According to r2SCAN meta-GGA, ThCoGa [P-62m, #189] has an unscreened plasma energy of the conduction electrons of 3.15 eV, a minimum principal-axis bare plasma energy ħω_p,min of 2.74 eV, a lowest bulk plasmon energy of 15.09 eV, a solar absorptance of an opaque sample of 40 %, a luminous transmittance of a 10 nm thick film of 19 % and a hyperbolic window width of 0.00 eV.

According to r²SCAN+rVV10 shifted to the HSE06 gap, EuBrCl [Pnma] has a n_a(589 nm) of 1.95, a refractive index n_b at 589 nm of 1.96 and a n (E ∥ c, λ = 589 nm) of 1.94.

At the r²SCAN with HSE06 band edges level, Sb on Sn's site in Ca2TiSnSi2O10 [P-1] shows a ZPL position for hole capture by a center of charge 0 of 3.87 eV, a Franck–Condon relaxation energy on hole trapping by the 0 charge state of 0.99 eV, an avg. phonon energy (h⁺ capture at q = 0) of 83 meV, a lower-bound Huang-Rhys factor for capture of a hole by the defect with charge 0 of 11.9, a classical barrier for nonradiative hole capture in charge state 0 of 2.07 eV and an emission peak energy for radiative hole capture in charge state 0 of 2.87 eV.

According to r2SCAN meta-GGA, Mg₂Ni₂RuZn₅ [P4/mbm, #127] has a Ni 3d PDOS per atom integrated over occupied states of 9.1, a normalized first moment of the occupied Ni 3d projected density of states about E_F of -1.89 eV, a Ru 4d PDOS per atom integrated over occupied states of 7.9, a normalized first moment of the occupied Ru 4d projected density of states about E_F of -2.15 eV, a Zn 3d PDOS per atom integrated over occupied states of 10 and a normalized first moment of the occupied Zn 3d projected density of states about E_F of -7.54 eV.

At the MACE-MPA-0 (machine-learned potential) level, Ba₂GeO₄ [P2₁/m, #11] shows a modulus of rigidity (Hill average) of 15.16 GPa, an aggregate Young's modulus Y (VRH) of 40.64 GPa, an ω_max(Γ) of the simulation cell of 678.0 1/cm, a Hill-averaged Poisson ratio of 0.341, a polycrystalline P-wave velocity of 3.495 km s⁻¹ and a speed of sound (shear waves, polycrystal) of 1.719 km s⁻¹.

According to r²SCAN+U, MgVO2 [Fd-3m] has a shear modulus of 118 GPa, a Young's modulus of elasticity of 289 GPa, a lateral contraction ratio ν of 0.23, a mass per unit volume of 4.60 g/cm^3, a B of 176 GPa and an A_U of 0.14.

At the HSE06 hybrid DFT level, LaYTe3 [Fddd] shows a magnetic moment of 0.00 μ_B/atom.

At the r2SCAN meta-GGA level, ScMgPtIn [F-43m, #216] (remark: metallic, and in good metals electrons carry most of the heat) shows a Pugh ratio (K/G) of 3.31, a compressional wave velocity of 4.07 km s⁻¹, a transverse elastic wave velocity v_t of 1.89 km s⁻¹, an average elastic wave velocity v_m of 2.13 km s⁻¹, a Debye characteristic temperature of 238 K and a minimum lattice thermal conductivity κ_min of 0.62 W m-1 K-1.

According to HSE06 hybrid DFT, GdAtBr₂ [C2/m, #12] has a calculated direct band gap of 4.05 eV and a bandgap calculated with spin–orbit coupling (SOC) of 3.00 eV.

According to HSE06+D3(BJ), ordered Zr₀.₅Ti₀.₅Te₂ [P2/m, #10] (remark: doubtful: the average over energy may be far from the value at the Fermi level itself, and can even change the other way) has an electronic density of states near the Fermi level (within about 0.2 eV) of 0.199 states/eV per atom.

At the r²SCAN+rVV10 level, La₃SbAsO [P2₁/m, #11] shows a ħω_p of 2.06 eV, a Fermi velocity v_F (rms) of 3.49 ×10⁵ m/s, a figure of merit ρ_0λ of 43.6 ×10⁻¹⁶ Ω m², a minimum plasma frequency of 1.47 eV, an ω_p,max of 2.30 eV and a product of bulk resistivity and mean free path (ρ_0λ) along the optimal axis of 35.8 ×10⁻¹⁶ Ω m².

At the PET-MAD-S 1.6 (machine-learned potential) level, KTlH₂Br₄ [I422, #97] shows an average volume per atom of 28.0 Å^3/atom.

According to r²SCAN with spin–orbit coupling, hole transport in KNiIO₆ [P312, #149] (remark: The holes are so heavy that they may hop rather than move in bands, which the calculation assumes) has a maximum power factor divided by relaxation time at 300 K of 8.9 ×10¹⁰ W/(m K² s), a maximum power factor divided by relaxation time at 600 K of 11 ×10¹⁰ W/(m K² s) and a maximum power factor divided by relaxation time at 900 K of 11 ×10¹⁰ W/(m K² s).

At the r²SCAN+rVV10 level, Cd2Hg3S3Se2 [Imm2] shows an average volume per atom of 26.7 Å^3/atom.

At the HSE06 with spin–orbit coupling level, In0.75Ga0.25As0.75P0.25/InAs0.0625P0.9375 on InAs0.0625P0.9375(001) shows a conduction band lineup (InAs₀.₀₆₂₅P₀.₉₃₇₅ measured from In₀.₇₅Ga₀.₂₅As₀.₇₅P₀.₂₅) of 0.282 eV, a valence band lineup (In₀.₇₅Ga₀.₂₅As₀.₇₅P₀.₂₅ measured from InAs₀.₀₆₂₅P₀.₉₃₇₅) of 0.327 eV, a calculated band gap of In₀.₇₅Ga₀.₂₅As₀.₇₅P₀.₂₅ of 0.695 eV and a calculated band gap of InAs₀.₀₆₂₅P₀.₉₃₇₅ of 1.305 eV.

At the DFT (PBEsol) level, Ba₂ZnAsSb [Cmc2₁, #36] (in the Sr₂ZnAsSb lattice) (remark: doubtful: the gap is so narrow that the bands may be crossed or inverted) shows a calculated band gap of 0.05 eV.

According to r2SCAN meta-GGA, Ag₂Ga₃Al₄ [C2/m, #12] has an average volume per atom of 16.6 Å^3/atom.

At the HSE06 hybrid DFT level, LaCuTiO₄ [P4/nmm, #129] (at p = 9 GPa) shows a calculated band gap of 2.76 eV.

According to r2SCAN meta-GGA, ordered Nb₀.₅Ta₀.₅ [Cmmm, #65] has an average volume per atom of 18.0 Å^3/atom.

According to the Boltzmann equation for a metal (r²SCAN, scaled by Ziman's formula, with PBEsol's spin-orbit correction), ordered Hf₀.₂₅Zr₀.₇₅C [Pm-3m, #221] has a phonon contribution to the resistivity at 77 K from Ziman's formula with the r2SCAN functional and any spin-orbit coupling (SOC) correction of 0.92 micro-ohm cm.

At the HSE06 hybrid DFT level, Ce2NpN4 [Pbam] shows a calculated single-spin-channel band gap of 2.64 eV.

According to vdW-DF2, Mg6SnAl [P4/mmm] (+0.5% biaxial strain in the (100) plane) has an average volume per atom of 22.9 Å^3/atom.

At the r2SCAN meta-GGA level, La₇Pt₂In₂ [Imm2, #44] shows an In 5s PDOS per atom integrated over occupied states of 1.3, a normalized first moment of the occupied In 5s projected density of states about E_F of -5.20 eV, an In 5p PDOS per atom integrated over occupied states of 2.1 and a normalized first moment of the occupied In 5p projected density of states about E_F of -1.14 eV.

At the r²SCAN+rVV10 with HSE06 band edges level, a germanium antisite on the sulfur site in β-GeS₂ [P2₁/c, #14] (4e (0.33, 0.03, 0.8)) shows a number of singly occupied orbitals in the +2 charge state of 0.00, a number of singly occupied orbitals in the 0 charge state of 0.00, a number of singly occupied orbitals in the -1 charge state of 1 and a number of singly occupied orbitals in the -2 charge state of 0.00.